First-principles data

Crystal, Symmetry, Case, Method, Remark, Result, expt.
Mg2ScS3, P-3m1, -, DFT-r2SCAN, -, CIE L* 42; redness (a*) -3; b* coordinate in CIELAB colour space -10; C* 10, -
GeNi5Zn2, I4/mmm, -, DFT-r2SCAN, -, average Bader charge of Ni -0.13 e; average Bader charge of Zn 0.23 e; average Bader charge of Ge 0.17 e, -
Ti2CS, P63/mmc, -, DFT-r2SCAN, -, magnetic moment 0.00 μB per atom, -
Al4Cu4La3, I-43m, -, DFT-r2SCAN, -, wavelength of the dip in reflectivity 670 nm; reflectivity at the dip wavelength 51 %, -
AsCuSSi, R3m, at 600 K, DFT-r2SCAN, -, third-order anharmonic force in classically sampled thermal configurations as a percent of the harmonic force 24; four-phonon scattering as a percentage of all scattering of heat-carrying phonons 24; percentage of κ_lat carried by phonon coherences 2, -
Kr, P63/mmc, at 8 GPa, HSE06+D3, -, average volume per atom 29.0 A^3/atom, -
NpNi2, Fd-3m, -, DFT-r2SCAN, -, absorption cross section per unit volume of a small sphere in water from 400 to 700 nm 10 μm²/μm³; absorption cross section per unit volume of a small sphere in water from 700 to 1350 nm 3.2 μm²/μm³, -
PdHf15N8, Imm2, dilute Pd solute, DFT-r2SCAN, -, dopant solution energy 2.45 eV; enthalpy of solution of the dopant at saturation 3.98 eV; solute misfit volume ΔV -1.3 Å3; dopant–vacancy binding energy 1.11 eV, -
In2PPd3, Cmcm, -, DFT-r2SCAN, -, palladium 4d density of states at the Fermi energy per eV per palladium atom 0.25; indium 5s density of states at the Fermi energy per eV per indium atom 0.082; indium 5p density of states at the Fermi energy per eV per indium atom 0.35; phosphorus 3p density of states at the Fermi energy per eV per phosphorus atom 0.44, -
CsF8Rb2U, I-4m2, -, r²SCAN+U, -, magnetic moment 0.08 μB per atom, -
C10H4Br2N4S4, P2_1/c, -, rVV10, -, directionally averaged hole effective mass (harmonic mean) 1.169 m0, -
NiAs-type magnesium telluride, P6_3/mmc, +2% uniaxial strain along [11-20], DFT-r2SCAN, -, conduction-band effective mass 0.29 m0, -
CuO9P3, P2_12_12_1, -, r²SCAN shifted to the HSE06 gap, -, "n (E ∥ a, λ = 589 nm) 2.12; refractive index at 589 nm for light polarized along b 2.11; index of refraction along c at a wavelength of 589 nm 2.05", -
BaPd5Si3, Cmcm, -, DFT-r2SCAN, -, CIE L* 78; redness (a*) -1; b* coordinate in CIELAB colour space 7; C* 7, -
Ni3Pt, P63/mmc, -, DFT-r2SCAN, -, spontaneous magnetization 0.69 T; spin polarization ratio at the Fermi level -69 %, Ni0.75Pt0.25 (alloy): saturation moment per atom 0.44 μB
CuGaSTe, Cc, -, DFT-r2SCAN, -, average volume per atom 22.6 A^3/atom, -
AuBi2GdO6, P2/m, at 300 K, DFT-r2SCAN, -, "κL,a 4.8 W/(m·K); lattice thermal conductivity κl in the b direction 5.6 W/(m·K); c-axis lattice thermal conductivity 5.8 W/(m·K)", -
AlCoNiRu, I-4m2, -, DFT-PBEsol, -, frequency of the lowest Γ-point optical mode (negative values denote imaginary frequencies) 176.5 cm-1, -
Al3Sc4Ti, P4/mmm, -, DFT-r2SCAN, -, wavelength of the dip in reflectivity 420 nm; reflectivity at the dip wavelength 49 %, -
Cl6KV, F-43m, "+2% uniaxial strain along [111], other dimensions held", DFT-HSE06, -, mean nearest-neighbor separation 2.404 Å; min. K–1NN distance 3.505 Å; longest K–neighbour distance in the first coordination sphere 3.552 Å, -
K3Ca2TaO6, C2/m, -, DFT-r2SCAN, -, mean atoms-in-molecules (AIM) basin volume for K 18.0 Å3; mean atoms-in-molecules (AIM) basin volume for Ca 11.8 Å3; mean atoms-in-molecules (AIM) basin volume for Ta 9.3 Å3; mean atoms-in-molecules (AIM) basin volume for O 15.4 Å3, -
CrLa3Mn3O12Sr, R3, -, r²SCAN+U, -, number of electrons in occupied 3d states per Cr atom 4.1; band center ε_3d − E_VBM of occupied Cr states -3.02 eV; number of electrons in occupied 2p states per O atom 5.0; band center ε_2p − E_VBM of occupied O states -3.82 eV, -
F8HgLiMg2, Cmmm, -, r²SCAN shifted to the HSE06 gap, -, "computed absorption onset energy minus bandgap 0.07 eV; E_onset (direct absorption, α = 10/μm) 2.12 eV; maximum theoretical PV efficiency for a 0.5-micrometer-thick absorber (direct absorption only) 24.0 %", -
Cr4CuSe8Zn, F-43m, -, DFT-r2SCAN, -, one-dimensional rms displacement of Cu atoms at 0 K 0.048 Å; one-dimensional rms displacement of Zn atoms at 0 K 0.046 Å; one-dimensional rms displacement of Cr atoms at 0 K 0.043 Å; one-dimensional rms displacement of Se atoms at 0 K 0.040 Å, -
Ca2GaO6V, P2_1/c, -, DFT-r2SCAN, -, bulk modulus B 190 GPa, -
Ge2Hf3, P4/mbm, -, DFT-r2SCAN, -, average linear thermal expansion coefficient at 100 K 5.7 ppm/K; average linear thermal expansion coefficient at 200 K 7.6 ppm/K; average linear thermal expansion coefficient at 300 K 8.0 ppm/K; average linear thermal expansion coefficient at 400 K 8.2 ppm/K; average linear thermal expansion coefficient at 500 K 8.3 ppm/K; average linear thermal expansion coefficient at 700 K 8.4 ppm/K, -
IrO4PbTl, Imma, -, DFT-r2SCAN, -, electric field gradient Vzz at Tl -17.8 ×10²¹ V/m²; EFG asymmetry parameter η at the Tl site 0.94; electric field gradient Vzz at Pb -30.9 ×10²¹ V/m²; EFG asymmetry parameter η at the Pb site 0.27, -
Sc2TeO6 (scandium tellurate), P321, -, DFT-HSE06, -, computed lowest direct bandgap 5.07 eV, -
F6GeNi, R-3, -, Boltzmann equation in r²SCAN, without scattering by spins, "lattice thermal conductivity anisotropy ratio κ_max/κ_min at 300 K (BTE, r2SCAN) 1.37; worst-direction phonon thermal conductivity kph at 300 K (Boltzmann transport, r2SCAN) 8.17 W/(m·K); r2SCAN direction-averaged lattice thermal conductivity κL at 300 K 9.17 W/(m·K)", -
Sb2Se5Sn, P1, -0.8% biaxial strain in the (001) plane, rVV10, without LO-TO splitting, highest phonon wavenumber at q = 0 (without LO–TO splitting) 225 cm-1, -
CsI4In, P2_1/c, -, r²SCAN+rVV10, -, computed band gap 2.56 eV, -
O8SrTiV2, P-3m1, -, DFT-r2SCAN, -, average volume per atom 14.6 A^3/atom, -